DFT results

At the r2SCAN meta-GGA level, ScFe3Co8Ga4 (space group R-3m) shows a magnetisation of 0.97 T and a spin polarisation at Fermi level of 16 %.
According to r2SCAN+rVV10, Mn2TaTe6 (space group C2/m) has a magnetisation of 0.34 T and a spin polarisation at Fermi level of 64 %.